Compound & Space group & Functional & Result \\
\hline
Cd5ZnSe6 & C2/m & MACE-MPA-0 (machine-learned potential) & cell volume V 576.2 Å³; number of formula units Z 2 \\
AgAlNCl & R3m & vdW-DF-cx & cell volume V (hexagonal axes, Z = 3) 234.0 Å³ \\
trigonal Ca$_2$GeS$_3$ & P$\bar{3}$m1 & r²SCAN & cell volume V (6 atoms) 133.6 Å³; volume per atom 22.27 Å³ \\
tetragonal MgHg$_2$Te$_3$ & I$\bar{4}$m2 & r²SCAN & cell volume V 419.1 Å³; number of atoms in the cell 12 \\
rhombohedral ZrTi$_6$Ge$_4$ & R$\bar{3}$m & PET-OMat-S (machine-learned potential) & cell volume V (hexagonal axes, Z = 3) 549.8 Å³ \\
Ba2LuSbO6 & Fm-3m & GGA-PBE & cell volume V (40 atoms) 601.6 Å³ \\
cubic Er$_3$Ag$_3$Sb$_4$ & I$\bar{4}$3d & r²SCAN & cell volume V 958.8 Å³; number of atoms in the cell 40 \\
Y2Co3Si & R-3m & r²SCAN & cell volume V (hexagonal axes, Z = 3) 281.2 Å³ \\
monoclinic KYb(CO$_3$)$_2$ & C2/c & r²SCAN & cell volume V 506.8 Å³; number of atoms in the cell 40 \\
orthorhombic K$_2$AgF$_3$ & Immm & r²SCAN & cell volume V (12 atoms) 207.1 Å³ \\
cubic MgZrRhCu & F$\bar{4}$3m & r²SCAN & cell volume V (16 atoms) 260.2 Å³ \\
monoclinic Cr$_5$Te$_3$S$_5$ & Cm & GGA-PBEsol & cell volume V 487.2 Å³; number of atoms in the cell 26; volume per atom 18.74 Å³ \\